crystal  symmetry  case  method  remark  result
monoclinic PbTiO3  C2/c, no. 15  titanium-site vacancy (V_Ti), atomic position 4e: 0, 0.7, 0.25  hybrid DFT (HSE06)  -  acceptor ionization energy (0/-1) 1.31 eV; (0/-1) defect level below the bottom of the conduction band 2.54 eV; (-1/-4) defect level above the top of the valence band 1.54 eV; (-1/-4) defect level below the bottom of the conduction band 2.31 eV
tetragonal MnFeAl2  P4/mmm, no. 123  Al 2p photoelectron line, reference: aluminium, in space group 225  DFT (r2SCAN)  -  EB referred to the Fermi level 72.01 eV; core-level binding energy shift -0.69 eV; core-level binding energy shift due to initial-state effects -0.99 eV; BE shift due to core-hole screening 0.30 eV
triclinic AgPbMn2Cl8  P-1, no. 2  -  DFT (r2SCAN)  -  mean combined spin moment of each Mn atom and the polarization it induces 4.49 μB
trigonal WMn8Ru3  P3m1, no. 156  -  DFT (r2SCAN)  -  electric field gradient Vzz at W -8.78 ×10²¹ V/m²; W-site field-gradient asymmetry parameter 0.28
HfTi3Zn2  P4mm  -  hybrid DFT (HSE06)  -  calculated band gap 0.00 eV
rhombohedral Sr2NBr  R-3m, no. 166  -  DFT (r2SCAN)  -  slope of Eg versus pressure -37.3 meV/GPa; calculated hydrostatic deformation potential of the gap (dE_g/dlnV) 1.87 eV; calculated direct band gap deformation potential ∂Eg,dir/∂ln V 1.87 eV; B 50.1 GPa
tetragonal BaZn2AlSn  I4mm, no. 107  -  DFT (r2SCAN)  -  volume per atom 24.1 Å³/atom
cubic LaSn3(110) on top of tetragonal BaTiO3(110)  -  -  r2SCAN+rVV10  this method failed a lab check: work of separation  ideal work of separation 1.27 J m⁻²
tetragonal BaHfOS2  P4/mmm, no. 123  -  r2SCAN shifted to the HSE06 gap  -  calculated absorption threshold measured from the band-gap energy 0.19 eV; photon energy at which the direct absorption coefficient reaches 10 μm⁻¹ 3.20 eV; α at 589 nm (direct transitions only) 0.00 per μm; theoretical maximum power conversion efficiency of a 0.5 μm thick solar cell from direct absorption 15.7 %
orthorhombic Li2TiO3  Cmmm, no. 65  -  DFT (r2SCAN)  -  average high-frequency dielectric constant 4.592; n_avg (long-wavelength limit, mean over directions) 2.143
vimsite (CaB2O2(OH)4)  -  -  DFT (r2SCAN)  -  hydrogen 1s occupation number per atom 0.4; VBM-referenced center of mass of the occupied H 1s partial DOS -5.93 eV; boron 2p occupation number per atom 1.1; VBM-referenced center of mass of the occupied B 2p partial DOS -5.20 eV; oxygen 2p occupation number per atom 5.0; VBM-referenced center of mass of the occupied O 2p partial DOS -2.83 eV
tetragonal MgAs2  I4_122, no. 98  -  DFT (r2SCAN)  -  maximum e33 over all directions 0.00 C m⁻²; maximum longitudinal piezoelectric strain coefficient 0.0 pC/N; highest shear-mode piezoelectric charge coefficient 2.1 pC/N; magnitude of the hydrostatic piezoelectric coefficient dh 0.0 pC/N; maximum longitudinal g coefficient 0.0 mV m/N; maximum thickness-mode electromechanical coupling coefficient k_t² 0.0 %
Ca2Cu4SeS3  Cm  -  r2SCAN-L  doubtful: it includes the strain energy of another functional's geometry  heat of formation -1.02 eV atom⁻¹
orthorhombic InPO4(010) on top of orthorhombic InGaN2(110) [wurtzite (10-10)]  -  -  r2SCAN+rVV10  -  ideal work of separation 2.32 J m⁻²; closest atomic contact across the interface 1.86 Å; interfacial dipole shift 3.05 eV
monoclinic LiSO3F  C2/m, no. 12  -  r2SCAN+rVV10  -  heat of formation -1.96 eV atom⁻¹
RuPd3Al4  P4/mmm  -  DFT (r2SCAN)  -  compression modulus 182 GPa
Mn3FeN4  I-42m  -  DFT (r2SCAN)  -  interband ε2 at 3 eV 11; interband ε2 at 5 eV 5.6
KCdFe2Br8  C2/m  -  r2SCAN+U+rVV10  -  volume per atom 32.0 Å³/atom
orthorhombic Sr5As4  Cmce, no. 64  absolute temperature 600 K  r2SCAN+rVV10  -  50% quantile of the κL-weighted phonon frequency distribution 38 cm⁻¹; 90% quantile of the κL-weighted phonon frequency distribution 118 cm⁻¹
monoclinic C2H12O4S  P2_1/c, no. 14  -  r2SCAN+rVV10  -  hole eff. mass (b direction) 7.2 m₀; c-axis hole effective mass 10 m₀; hole effective mass perpendicular to the bc plane 18 m₀
orthorhombic Sr5Pb3F  Fmmm, no. 69  nitrogen-on-fluorine substitution (N_F), 1 in every 4 substituted  r2SCAN+rVV10  -  electronic DOS in a window of about ±0.4 eV centered on the Fermi energy 0.628 states/eV per atom
rhombohedral Ba6RhPt2Ag  R3, no. 146  -  DFT (r2SCAN)  -  silver 4d occupation number per atom 9.9; DOS-weighted average of E − EF over occupied Ag 4d states -4.94 eV
monoclinic BiSb3Te3S3  Cm, no. 8  -  r2SCAN+rVV10  -  electric field gradient Vzz at Bi 4.24 ×10²¹ V/m²; Bi-site field-gradient asymmetry parameter 0.35; absolute value of the nuclear quadrupole coupling constant of bismuth 43.3 MHz; Bi NQR frequency ν_NQR (highest line) 7.14 MHz
monoclinic CuAl(001) on top of cubic SrZrO3(110)  -  -  r2SCAN+rVV10  this method failed a lab check: work of separation  ideal work of separation 1.46 J m⁻²